Calculated properties

- CuZnAuSiTe4 (space group I-4): HSE06+D3 volume of the conventional unit cell 425.3 Å³, number of atoms in the cell 16
- ordered Mo1.5W0.5N (space group Pmm2): r2SCAN volume of the conventional unit cell 71.89 Å³, number of atoms in the cell 6, volume per atom 11.98 Å³
- Ru3AlSb4 (space group P4/nmm): r2SCAN+rVV10 volume of the conventional unit cell (16 atoms) 309.3 Å³
- ordered W0.5Mo0.5C (space group P-6m2): r2SCAN volume of the conventional unit cell (4 atoms) 41.51 Å³
- TaCuGe2 (space group P4/mmm): PET-OMAD-S (machine-learned potential) volume of the conventional unit cell 59.84 Å³, number of atoms in the cell 4
- MgK2ZnH5F (space group I4mm): LDA volume of the conventional unit cell (Z = 2) 233.4 Å³, volume per atom 11.67 Å³
- Ba3Cu2O6 (space group I4/mmm): MACE-MPA-0 (machine-learned potential) volume of the conventional unit cell (22 atoms) 348.5 Å³
- Fe3Pd2 (space group I4/mmm): MACE-MPA-0 (machine-learned potential) volume of the conventional unit cell (Z = 2) 136.7 Å³
- LuFe2O4 (space group P2/m): r2SCAN+U+rVV10 volume of the conventional unit cell (Z = 2) 170.8 Å³
- SrBr2 (space group Pca21): r2SCAN volume of the conventional unit cell (12 atoms) 411.6 Å³
- W3Rh2Ir3 (space group Immm): r2SCAN volume of the conventional unit cell (Z = 2) 233.4 Å³
- PbThF6 (space group P-6m2): r2SCAN volume of the conventional unit cell (8 atoms) 113.6 Å³, volume per atom 14.20 Å³